Task: give the experimental result for Cr23C6 (D8_4, Fm-3m, 116 atoms per cell).
Answer: unit cell volume 1201 Å³

Q: What unit cell volume has been measured for FeH (ε' (dhcp), P63/mmc, 8 atoms per cell, 90 K, neutron diffraction Rietveld)?
A: 54.51 Å³.